r2SCAN+SOC gives a Cu dopant on a Rh site in TaRh₂Zn (I4/mmm) (1 in 16) a density of states within about 0.4 eV of the Fermi level of 0.367 states/eV per atom.
r2SCAN predicts that La₃MnInS₇ (P6₃) (at 300 K) has a lattice thermal conductivity of 1.3 W/(m K), an isotopically pure lattice thermal conductivity of 1.4 W/(m K), a lattice thermal conductivity in 100 nm grains of 0.97 W/(m K), a lattice thermal diffusivity of 0.84 mm²/s, an isochoric heat capacity of 1.61 MJ/(m³ K) and a heat capacity weighted anharmonic linewidth percent of frequency of 3.0.